First-principles data

When Mn substituting for B in h-BN (P6$_3$/mmc) is calculated with DD-RSH-CAM, the free-to-bound emission linewidth at room temperature (hole capture in charge state -1) is 0.58 eV.

We ran r2SCAN+rVV10 on KNa$_2$InCl$_6$ (R3) and found that its E$_{hull}$ is 29 meV atom⁻¹, its atomization energy per atom is 3.27 eV per atom and its mass per unit volume is 2.59 g/cm3.

When Na$_2$Ti$_3$Cl$_8$ (C2/m) is calculated with r2SCAN+U and HSE06, the total (electronic + ionic) dielectric constant is 4.9.

We ran HSE06 on La3Y3P2As4 (C2) and found that its calculated energy band gap is 0.00 eV.

We ran r2SCAN on La$_2$Y$_2$Ag (I4/mmm) and found that its local magnetic moment on Y is 0.30 Bohr magnetons.

We ran r2SCAN on K2PdO2 (Immm) and found that its occupation n_3p per K atom is 5.9, its occupied K 3p band centre relative to the VBM is -13.99 eV, its occupation n_4d per Pd atom is 8.6, its occupied Pd 4d band centre relative to the VBM is -2.46 eV, its occupation n_2p per O atom is 5.1 and its occupied O 2p band centre relative to the VBM is -2.92 eV.

We ran r2SCAN on CdZn$_2$Se$_2$Te (Cmc2$_1$) and found that its softest optical mode frequency at q = 0 (negative if unstable) is 40.76 cm-1, its mean phonon thermal conductivity κ$_{ph}$ at a temperature of 300 K is 5.515 W/(m K) and its direction-averaged lattice contribution to the thermal conductivity at room temperature with every element isotopically pure is 5.629 W/(m K).

When ZrRhIn (Pnma) is calculated with r2SCAN, the mean atomic volume is 19.4 Å3/atom.

When Ca3SbBO3 (P63/mmc) is calculated with r2SCAN, the average Ca Bader charge is 1.52 e, the average Sb Bader charge is -2.09 e, the average B Bader charge is 2.41 e and the average O Bader charge is -1.63 e.

We ran r2SCAN+U on CrTaMoO$_6$ (C2/c) and found that its E$_{hull}$ is 68 meV atom⁻¹, its mass per unit volume is 7.15 g/cm3 and its heat of formation with spin-orbit effects included is -2.531 eV per atom.

We ran r2SCAN+rVV10 on CaZnBi (C2/m) and found that its EFG tensor eigenvalue V$_{zz}$ for Ca is -0.78 ×10²¹ V/m², its EFG asymmetry (Ca) is 0.54, its magnitude of the Ca quadrupole coupling constant is 0.771 MHz, its highest NQR transition frequency for Ca is 0.160 MHz, its EFG tensor eigenvalue V$_{zz}$ for Zn is 5.31 ×10²¹ V/m² and its EFG asymmetry (Zn) is 0.78.

When ordered Ba$_{0.5}$Sr$_{0.5}$TiO$_3$ (P4/mmm) (fixed BaSrZr$_2$O$_6$ cell) is calculated with PBEsol+U, the electron effective mass is 0.71 m_0.

When YSc$_3$C$_2$Se$_2$ (P3m1) (fixed YSc$_3$C$_2$S$_2$ cell) is calculated with r2SCAN, the DOS within ~0.2 eV of E$_F$ is 0.053 states/eV per atom.

When a NiB contact to GaN (0001) is calculated with r2SCAN, the interface energy E$_{int}$ is 1.45 J m⁻².

We ran r2SCAN on CaCoO$_2$ (Cmcm) and found that its mean atomic volume is 12.3 Å3/atom.

When Sb on Ge's site next to a vacancy of O in rutile GeO2 (P42/mnm) is calculated with PBE0, the association energy for (Sb$_{Ge}$-V$_{O}$)$^{+3}$ from Sb$_{Ge}^{+1}$ + V$_{O}^{+2}$ (isolated defects minus complex) is -1.48 eV and the association energy for (Sb$_{Ge}$-V$_{O}$)$^{+1}$ from Sb$_{Ge}^{+1}$ + V$_{O}^{0}$ (isolated defects minus complex) is 1.35 eV.

We ran PBEsol+D3(BJ) on BiTeF (P3m1) (remark: doubtful: it relaxed to a cell whose proportions differ from the given one's by over 8%) and found that its mean atomic volume is 22.6 Å3/atom.

When Zr$_2$N$_2$Se (P6$_3$/mmc) is calculated with r2SCAN, the shear modulus of elasticity is 76.0 GPa, the Young's modulus is 197 GPa, the Poisson's ratio σ is 0.29, the mass per unit volume is 6.27 g/cm3, the B is 160 GPa and the Ranganathan–Ostoja-Starzewski anisotropy index is 0.10.

When CsLi$_2$CeBr$_6$ (R$\bar{3}$) is calculated with r2SCAN+U, the EFG asymmetry (Br) is 0.40, the magnitude of the Br quadrupole coupling constant is 23.6 MHz and the highest NQR transition frequency for Br is 12.1 MHz.

We ran r2SCAN on TiPt$_5$Si (P4/mmm) and found that its shear modulus of elasticity is 104 GPa, its Young's modulus is 273 GPa, its Poisson's ratio σ is 0.31, its mass per unit volume is 16.4 g/cm3, its B is 246 GPa and its Ranganathan–Ostoja-Starzewski anisotropy index is 0.23.

We ran r2SCAN on Mn$_2$TaGe (I4/mmm) and found that its EFG tensor eigenvalue V$_{zz}$ for Mn is -1.36 ×10²¹ V/m², its EFG asymmetry (Mn) is 0.00, its magnitude of the Mn quadrupole coupling constant is 10.9 MHz, its highest NQR transition frequency for Mn is 3.27 MHz, its EFG tensor eigenvalue V$_{zz}$ for Ta is -16.1 ×10²¹ V/m² and its EFG asymmetry (Ta) is 0.00.

When KAu$_2$O$_4$ (I4$_1$/a) is calculated with r2SCAN, the E$_{form}$ is -0.58 eV per atom.

We ran r2SCAN on Ca$_5$P$_3$H (P6$_3$/mcm) (remark: has imaginary modes) and found that its softest phonon mode frequency (negative if unstable) is -14 cm-1, its largest phonon frequency in the Brillouin zone is 741 cm-1 and its frequency of the highest longitudinal optical (LO) mode at the Γ point is 738 cm-1.

When Ba$_6$Lu$_2$Mo$_3$O$_{18}$ (R$\bar{3}$m) is calculated with r2SCAN, the conduction-band density-of-states effective mass is 6.8 m_0, the electron effective density of states (Nc) at room temperature is 4.5e+20 per cm³, the ΔE to next CB is 0.08 eV, the hole effective mass m$_h$* is 3.1 m_0, the density-of-states mass m$_d$* for holes is 4.9 m_0 and the N$_V$ (300 K) is 2.7e+20 per cm³.